[PET-OMat-S (machine-learned potential)] Ir4Ga3Ge in P4/mmm: lowest optical phonon at the zone centre (negative if imaginary) = 30.61 cm⁻¹
[r²SCAN] ScIrGa3 in Pm-3m: mean Bader basin volume (Sc) = 11.0 Å³, mean Bader basin volume (Ir) = 22.2 Å³, mean Bader basin volume (Ga) = 15.8 Å³
[r2SCAN+D3(BJ)] V3S2 in I4/mmm, P = 1.5 GPa: density of states within about 0.2 eV of the Fermi level = 0.653 states/eV per atom
[r2SCAN+rVV10] C15H12N2O2 in P-1: formation energy = -0.1 eV/atom
[r2SCAN + spin-orbit coupling] Ba2SiTe2Se2 in P2_1/m: valence spin splitting = 0.00 meV, valence spin splitting coefficient α = 0.00 eV Å, conduction spin splitting = 0.00 meV, conduction spin splitting coefficient α = 0.00 eV Å
[r²SCAN] Ag3PdF6 in Fmmm: Curie Weiss temperature = -10 K
[r²SCAN] Pb4TiO6 in Cc: strongest infrared line = 607 cm-1, strongest infrared line's intensity = 1433 km/mol, total infrared intensity = 10036 km/mol, highest polar longitudinal frequency = 767 cm-1
[r²SCAN] Sc4Rh5Al in P4/mmm: nearest neighbours (Rh–Al) = 2.65 Å, nearest neighbours (Sc–Rh) = 2.76 Å
[r2SCAN+rVV10 shifted to the HSE06 gap] La2AgInSe5 in Pnma: calculated onset above band gap = 0.14 eV, onset of direct absorption at 10 per μm = 2.37 eV, direct absorption at 589 nm = 5.0 per μm, efficiency of an ideal solar cell 0.5 μm thick by direct absorption = 26.4 %
[r2SCAN+rVV10] hexagonal Hf(10-11)/GaSe(0001) [P-6m2], lattice match 2 (remark: this method failed a lab check: work of separation): work of separation = 1.53 J/m²
[HSE] CrIr3 in Pm-3m (remark: doubtful): magnetic moment = 0.3 μB/atom
[r2SCAN+rVV10] Y2Se2S in Immm, absolute temperature 300 K: median speed (heat carriers along the best direction) = 1.9 km/s, median lifetime (heat carriers along the best direction) = 15 ps
[HSE] YAgHfS4 in Imma, S_Hf^{0} center, 28-atom simulation cell: calculated widest gap near the Fermi level = 1.114 eV, calculated gap between filled and empty levels = 1.114 eV
[HISS] ordered Mg0.5Zn0.5Se in Cm: hole mass (harmonic mean over directions) = 0.417 m_e, shear modulus (Hill average) = 23.44 GPa, Young's modulus (Hill average) = 62.05 GPa, highest zone-centre vibration of the computed cell = 307.9 cm⁻¹, Poisson's ratio (Hill average) = 0.324, longitudinal speed of sound in a polycrystal = 4.618 km/s
[HSE] Ni12AlP3 in P4/mmm, (100) biaxial strain, ε = -1.6%: calculated band gap = 0.0 eV
[r2SCAN+rVV10] RbPbNbS4 in P21/m: electron effective mass = 2.40 m_e